Computed values

Compound	Symmetry	Theory	Remark	Result
Fe15Mn2Sc2	R-3m	r²SCAN	-	volume of the unit cell (hexagonal axes, Z = 3) 766.6 Å³; volume per atom 13.45 Å³
CGe6Si6Ta	Cm	GFN1-xTB (tight binding)	-	volume of the conventional unit cell (28 atoms) 576.7 Å³
InPd2Ti	P63/mmc	r²SCAN	-	cell volume 138.3 Å³; number of formula units Z 2
O4WZr	Pc	r²SCAN	-	unit cell volume (12 atoms) 132.6 Å³; volume per atom 11.05 Å³
Al5CoSc	P4/mmm	GGA-PBEsol	-	cell volume V (Z = 1) 110.7 Å³
BiGeO5Sb	Cm	MACE-MPA-0+D3(BJ) (machine-learned potential)	-	cell volume V 466.1 Å³; number of formula units Z 4
Ge5P6Sn	Cm	rVV10	-	cell volume 563.4 Å³; number of formula units Z 2; volume per atom 23.47 Å³
Cd4STe4Zn	R3m	PET-MAD-S 1.6 (machine-learned potential)	-	unit cell volume (hexagonal axes) 952.1 Å³; number of atoms in the cell 30; volume per atom 31.74 Å³
Sb2Se6Sn3	P-31m	GGA-PBEsol	-	unit cell volume 305.7 Å³; number of atoms in the cell 11; volume per atom 27.79 Å³
CuMg2Ni	Fm-3m	MACE-MPA-0 (machine-learned potential)	-	volume of the unit cell (Z = 4) 239.4 Å³
Mo3N4V	P63mc	GGA-PBEsol	-	unit-cell volume (16 atoms) 151.7 Å³; volume per atom 9.480 Å³
Al4Bi2O9	Pbam	r²SCAN	-	cell volume V (30 atoms) 358.2 Å³; volume per atom 11.94 Å³
Ge5N8Si	R-3m	GGA-PBE	-	unit cell volume (hexagonal axes, 42 atoms) 417.3 Å³
AlLiS4Si	I-4	r²SCAN	-	volume of the conventional unit cell (Z = 2) 297.0 Å³
Au6Cu	P4/mmm	GGA-PBEsol	-	cell volume 123.1 Å³; number of atoms in the cell 7; volume per atom 17.58 Å³
SrAgTaS4	P21/m	GAM	-	volume of the unit cell (Z = 2) 387.2 Å³
Cs3FI2	P-3m1	SevenNet-0 (machine-learned potential)	doubtful: it relaxed to a cell whose proportions differ from the given one's by over 8%	unit cell volume (Z = 1) 283.1 Å³
beta-brass (CuZn)	-	GGA-PBE	-	volume of the unit cell (2 atoms) 26.15 Å³
FeMg2	Cmcm	GGA-PBEsol	-	volume of the conventional unit cell 204.2 Å³; number of atoms in the cell 12
Fe5Si3	P63/mcm	r²SCAN	-	unit cell volume (Z = 2) 182.7 Å³; volume per atom 11.42 Å³
AsCo3	Cmcm	r²SCAN	-	unit cell volume (16 atoms) 184.6 Å³; volume per atom 11.54 Å³
Cu2PdSi	Fmmm	PET-OMat-S (machine-learned potential)	-	volume of the unit cell 205.7 Å³; number of formula units Z 4
CoNiRuSi6	Imm2	r²SCAN	-	volume of the unit cell (Z = 2) 240.9 Å³
Al2GaP4Sc	C2/m	r²SCAN	-	conventional cell volume (16 atoms) 272.7 Å³; volume per atom 17.05 Å³